First-principles data

r2SCAN+rVV10 with HSE06 band edges gives Sb-site Sn in Sb2Te3 (diantimony tritelluride) (C2/m, no. 12) (Wyck. 4i, x/a = 0.02, y/b = 0, z/c = 0.29) (remark: further charges may be stable) a (1−/1+) transition level above the valence band of 0.09 eV and a (1−/1+) transition level below the conduction band of 0.43 eV.
MACE-MPA-0 (machine-learned potential) predicts that Ge3C (R-3m) (+1.6% biaxial strain in the (0001) plane) has a softest optical mode frequency at q = 0 (negative if unstable) of 35.34 1/cm.
r2SCAN predicts that FeNb4S8 (P63/mmc, no. 194) has a fractional change in magnetic moment per fractional change in volume of 0.12 and a bulk modulus of 76.7 GPa.
r2SCAN+rVV10 shifted to the HSE06 gap gives Rb2LiGaCl6 (P-3m1, no. 164) an energy at which direct absorption first reaches 1 per micrometre of 5.13 eV, a theoretical absorption edge offset above E_g of 0.39 eV, an energy at which direct absorption first reaches 10 per micrometre of 5.65 eV, an α at 589 nm (direct transitions only) of 0.00 per μm and an ideal PCE at 0.5 μm absorber thickness (direct transitions only) of 0.0 %.
r2SCAN gives Sr11In3Al4 (Fm-3m, no. 225) a size of the Al NMR quadrupolar coupling C_Q of 5.61 MHz and a highest Al NQR frequency of 1.68 MHz.
r2SCAN+SOC gives PrCuO3 (R-3c, no. 167) a magnetization M of 0.37 μB/atom.
r2SCAN gives Ba2SrZn3F12 (R-3m, no. 166) a bandgap pressure coefficient α_P of 55.0 meV/GPa, a theoretical V(dE_g/dV) of -3.85 eV, a theoretical volume deformation potential of the minimum direct band gap of -3.86 eV and a bulk modulus of 69.9 GPa.
r2SCAN gives Ca6Zn5In (Cmmm) a σ_abs/V for a small spherical nanoparticle in water at λ = 400–700 nm of 30 μm²/μm³ and a σ_abs/V for a small spherical nanoparticle in water at λ = 700–1350 nm of 7.4 μm²/μm³.
r2SCAN gives Y3Co7Ga2 (R-3m, no. 166) an electric field gradient V_zz at Ga of -7.39 ×10²¹ V/m², an EFG asymmetry parameter η at the Ga site of 0.00, a size of the Ga NMR quadrupolar coupling C_Q of 30.6 MHz and a highest Ga NQR frequency of 15.3 MHz.
HSE06 gives Ca7Sn3N2 (Cmmm, no. 65) a theoretical band gap with SOC of 0.00 eV.
r2SCAN predicts that the (100) facet of CaFePN (P4/nmm, no. 129) (top layer CaFePN, then CaFePN) has a local moment on the iron atoms nearest the surface of 2.13 μ_B.
r2SCAN predicts that Ba6Pd2Ag (P-31m, no. 162) (remark: metallic, and in good metals electrons carry most of the heat) has a κ_e (Wiedemann–Franz, 300 K) of 16 W/m·K, a bulk-to-shear modulus ratio of 2.08, a compressional wave velocity of 2.50 km s⁻¹, a S-wave velocity V_S of 1.35 km s⁻¹, a mean sound velocity v_m of 1.51 km s⁻¹, a Θ_D of 124 K and a minimum phonon thermal conductivity of 0.22 W/m·K.
r2SCAN gives Gd3TaO7 (Pnma, no. 62) a bulk-to-shear modulus ratio of 1.74, a compressional wave velocity of 5.33 km s⁻¹, a S-wave velocity V_S of 3.04 km s⁻¹, a mean sound velocity v_m of 3.38 km s⁻¹, a Θ_D of 421 K and a minimum phonon thermal conductivity of 1.1 W/m·K.
r2SCAN gives Zr2CO (R-3m, no. 166) (uniaxial [0001] strain of -0.5%) a density of states within about 0.2 eV of the Fermi energy of 0.279 states/eV per atom, a mean magnitude of the group velocity on the Fermi surface of 6.884 10⁵ m/s, a direction-averaged Drude plasma frequency of 5.845 eV, an unscreened plasma energy in the basal plane of 6.699 eV, an intraband plasma frequency ω_p (E ∥ c) of 3.570 eV and a (ρλ)_avg over directions of 12.41 10⁻¹⁶ Ω m².
r2SCAN+rVV10 shifted to the HSE06 gap gives Rb2SnBrCl5 (I4mm, no. 107) an energy at which direct absorption first reaches 1 per micrometre of 3.75 eV, a theoretical absorption edge offset above E_g of 0.45 eV, an energy at which direct absorption first reaches 10 per micrometre of 4.61 eV, an α at 589 nm (direct transitions only) of 0.00 per μm and an ideal PCE at 0.5 μm absorber thickness (direct transitions only) of 0.7 %.
r2SCAN gives Pd6Ge2P (P-62m, no. 189) an unscreened Drude plasma frequency ħω_p of 4.32 eV, a smallest principal Drude plasma energy ħω_p of 4.04 eV, an energy of the lowest plasmon mode of 16.46 eV, a solar-weighted absorptance of an optically thick sample of 43 %, a visible light transmission (VLT) through a 10 nm film of 19 % and a spectral width of the indefinite-permittivity range of 0.00 eV.
r2SCAN+U gives In2USnBr8 (P-1) an electron density-of-states effective mass of 10 m0, a conduction-band effective DOS at 300 K of 8.1e+20 per cm³, a CB1–CB2 separation within the CBM spin channel of 0.09 eV, an energy of the opposite-spin conduction band minimum above the CBM of 0.98 eV, an effective mass of holes of 2.3 m0 and a m_h* (DOS) of 3.0 m0.
r2SCAN with HSE06's shift gives amorphous Si36Ge28Te36 (remark: a learned potential made the glass; this method failed a lab check: Tauc gap, between like materials) a theoretical Tauc gap of 0.741 eV.
r2SCAN+rVV10 predicts that K2GeSe3 (P-1, no. 2) has a one-dimensional r.m.s. amplitude of vibration of potassium atoms at 0 K of 0.070 angstrom, a one-dimensional r.m.s. amplitude of vibration of germanium atoms at 0 K of 0.045 angstrom and a one-dimensional r.m.s. amplitude of vibration of selenium atoms at 0 K of 0.053 angstrom.
r2SCAN+rVV10 gives PdV2Se4S2 (C2/m, no. 12) an elastic shear modulus of 22.7 GPa, a modulus of elasticity of 58.3 GPa, a Poisson's ratio of 0.28, a mass per unit volume of 5.63 g/cc, a bulk modulus of 37.5 GPa and a universal elastic anisotropy index of 2.9.
r2SCAN gives HfTi2Nb (P4/mmm) an avg. Bader vol. (Hf) of 23.3 Å^3, an avg. Bader vol. (Ti) of 14.5 Å^3 and an avg. Bader vol. (Nb) of 23.8 Å^3.
r2SCAN+rVV10 predicts that Cu5SeS4 (C2/m) has a mass per unit volume of 5.08 g/cc, a decomposition energy (negative if stable) of 5 meV/atom, a cohesive energy (E_coh) of 3.83 eV per atom and a DOS(E_F) of 0.54 per eV per atom.
r2SCAN gives 151Eu Mössbauer spectroscopy of Eu3Ga5 (Cmcm, no. 63) a site-averaged isomer shift δ_IS (rel. to EuF3) of -8.1 mm/s.
r2SCAN+rVV10 with HSE06 band edges predicts that Mg on Na's site in Na4HgP2 (R-3m) (site 6c at 0 0 0.21, in the growth that favours it most) (remark: further charges may be stable) has a formation energy at the VBM for charge state +1 of 0.12 eV.